Computed values

Task: estimate the r2SCAN, harmonic result for Ti2TlC [P63/mmc].
Answer: phonon cutoff frequency from r2SCAN 639 cm⁻¹, r2SCAN minimum phonon frequency ω_min over cell-doubling modes (< 0 if imaginary) 32 cm⁻¹, first phonon band gap edge ratio from r2SCAN (upper/lower, 1 when there is no gap) 1.04 and volumetric heat capacity at 298 K in the harmonic approximation (r2SCAN) 2.21 MJ/(m³·K)

Q: What does r2SCAN, harmonic give for the Y-Zn-In compound Y4Zn3In [#166]?
A: The phonon cutoff frequency from r2SCAN is 188 cm⁻¹, the r2SCAN minimum phonon frequency ω_min over cell-doubling modes (< 0 if imaginary) is 44 cm⁻¹, the first phonon band gap edge ratio from r2SCAN (upper/lower, 1 when there is no gap) is 1, the 1D u_rms(Zn) at 0 K (r2SCAN) is 0.0523 Å, the average vibrational frequency of Zn (r2SCAN) is 105 cm⁻¹ and the r²SCAN average force constant of zinc is 46 N/m.

Task: estimate the r2SCAN, harmonic result for Ti6RhGa5 [Immm].
Answer: phonon cutoff frequency from r2SCAN 303 cm⁻¹, r2SCAN minimum phonon frequency ω_min over cell-doubling modes (< 0 if imaginary) 65 cm⁻¹ and first phonon bandgap edge ratio f_upper/f_lower from r2SCAN (1 when no gap exists) 1.00